Crystal, Symmetry, Method, Nearest neighbours (C–H) [Å], Nearest neighbours (O–N) [Å], Nearest neighbours (C–O) [Å], Nearest neighbours (C–C) [Å], Nearest neighbours (C–Cl) [Å], Nearest neighbours (K–O) [Å]
KC6O3NH2Cl2, P-1, r2SCAN+rVV10, 1.08, 1.24, 1.26, 1.37, 1.73, 2.66